First-principles data

tetragonal Cd2SeTe (space group No. 122)
functional: r2SCAN+rVV10
mean Bader charge (Cd): 0.71 e
mean Bader charge (Te): -0.61 e
mean Bader charge (Se): -0.81 e

Y2Sc2Ge2N (space group I4/mmm)
functional: PET-OMAD-S (machine-learned potential)
bulk modulus: 92 GPa

In2(CN2)3 (space group R-3c), at 600 K
functional: r²SCAN
cubic forces at classical thermal displacements percent of harmonic: 21

tetragonal AgLa2Pd2 (space group No. 127)
functional: r²SCAN
phonon-limited resistivity at 300 K: 55.0 μΩ cm

tetragonal zircon BiO4V (space group No. 141), +2.25% equibiaxial strain in (001)
functional: mBJ
calculated smallest direct gap: 3.373 eV

monoclinic CaClO2Y (space group No. 12)
functional: r²SCAN
electron density of states mass: 0.47 m_e
effective density of conduction states at 300 K: 8e+18 per cm³
distance to the next conduction band: 1.32 eV
hole mass: 3.0 m_e
hole density of states mass: 3.9 m_e
effective density of valence states at 300 K: 2e+20 per cm³

tetragonal Cs2H4Pd (space group No. 136), conduction-band electrons
functional: HSE06 + SOC
highest power factor over relaxation time (with a coefficient of at least 100 microvolt per K, 300 K): 9.3 ×10¹⁰ W/(m K² s)

monoclinic MgSe3Zn2 (space group No. 9)
functional: r²SCAN
electron Frohlich coupling: 0.502
electron polaron binding: 17 meV
electron polaron mass: 0.17 m_e
hole Frohlich coupling: 1.14
hole polaron binding: 39 meV
hole polaron mass: 0.99 m_e